Computed values

Mo3SnS5Se3 (P3m1) / PET-OMAD-S+D3(BJ) (machine-learned potential) / cell volume: 217.3 Å³ / number of formula units Z: 1 / volume per atom: 18.11 Å³
Ta2Mo3 (I4/mmm) / DFT (PBEsol) / cell volume (Z = 2): 161.1 Å³
ruarsite (RuAsS) (P2_1/c) / r²SCAN+rVV10 / cell volume: 193.3 Å³ / number of formula units Z: 4 / volume per atom: 16.11 Å³
CuRuCoNi (F-43m) / DFT (PBEsol) / cell volume (16 atoms): 187.2 Å³
TiSi5N8 (F-43m) / PET-OMAD-S (machine-learned potential) / cell volume: 490.7 Å³ / number of atoms in the cell: 56
Rh2SiSe5 (Pnnm) / r²SCAN+rVV10 / cell volume: 655.4 Å³ / number of formula units Z: 4
NaTi3N4 (Cmmm) / r2SCAN meta-GGA / cell volume: 157.3 Å³ / number of formula units Z: 2
Y4PdNi2Zn (R-3m) / r²SCAN+rVV10 / cell volume (hexagonal axes): 487.7 Å³ / number of formula units Z: 3 / volume per atom: 20.32 Å³
TaCrIr10 (C2/m) / SevenNet-0 (machine-learned potential) / cell volume (Z = 2): 351.8 Å³
RbLu2F7 (P-31c) / r2SCAN meta-GGA / cell volume: 329.6 Å³ / number of atoms in the cell: 20
GdCoAgB2 (I-4m2) / PET-OMat-S (machine-learned potential) / cell volume: 130.2 Å³ / number of formula units Z: 2 / volume per atom: 13.02 Å³
Fe21In2B6 (Fm-3m) / DFT (PBE) / cell volume (116 atoms): 1245 Å³